Calculations on Rb2S5 (P212121) (at 300 K) with r2SCAN+rVV10 yield a cubic-to-harmonic force ratio in percent at classical thermal displacements of 24, a four-phonon share of heat-carrying phonon scattering in per cent of 19 and a tunnelling contribution as a percentage of thermal conductivity of 37.
Measurements on Ag (fcc, Fm-3m) find a thermal conductivity of 428 W/(m K) (293 K). With r2SCAN, we obtain for 4H-silver (P6₃/mmc, no. 194) (for T = 300 K) (remark: metallic, and in good metals electrons carry most of the heat; the lattice part leaves out scattering by electrons, so may be too high) a Wiedemann–Franz electronic thermal conductivity at 300 K of 380 W m-1 K-1, a lattice thermal conductivity κ_L of 3.0 W m-1 K-1, a lattice thermal conductivity κ_pure of isotopically pure material of 3.0 W m-1 K-1, a κ_L at 100 nm grain size of 2.7 W m-1 K-1, a phonon thermal diffusivity of 1.3 mm²/s, a volumetric heat capacity at constant volume of 2.34 MJ/(m³ K) and a heat-capacity-weighted relative anharmonic linewidth (% of phonon frequency) of 3.5.
With r2SCAN+rVV10, we obtain for CuRuRhTa (F-43m, no. 216) a density of states N(E) averaged over approximately E_F ± 0.2 eV of 1.047 states/eV per atom and an average v_F of 2.770 10⁵ m/s.
Calculations on PaCe₂Rb₃S₆ (C2/m, no. 12) with r2SCAN+rVV10 yield a number of electrons in occupied 4p states per Rb atom of 6.0, a centroid of the occupied Rb 4p PDOS (E_F = 0) of -12.78 eV, a number of electrons in occupied 5d states per Ce atom of 1.7, a number of electrons in occupied 4f states per Ce atom of 1.3, a centroid of the occupied Ce 4f PDOS (E_F = 0) of -0.90 eV and a number of electrons in occupied 6d states per Pa atom of 2.3.
Calculations on SnPd₆Ca (P-6m2, no. 187) with r2SCAN yield a hyperbolic bandwidth of 0.00 eV and an average interband dielectric loss factor ε″ over the 800–2500 nm band of 44.
With r2SCAN, we obtain for NbV2Fe3 (P4/mmm) a partial DOS of Nb 4d states at E_F per eV and Nb atom of 0.75, a partial DOS of V 3d states at E_F per eV and V atom of 0.61 and a partial DOS of Fe 3d states at E_F per eV and Fe atom of 0.61.
Calculations on thorium tetrachloride (I4₁/a, no. 88) (for T = 600 K) with r2SCAN+rVV10 yield a median mean free path of heat-carrying phonons of 18 nm, a median group velocity v_g of the heat carriers of 1.9 km/s and a median relaxation time τ of the heat carriers of 9.1 ps.
With HSE06, we obtain for ZnLiCsPo₂ (I-4m2, no. 119) a calculated E_g^dir of 1.54 eV, a calculated band gap with SOC of 0.74 eV and a calculated direct band gap with SOC of 0.74 eV.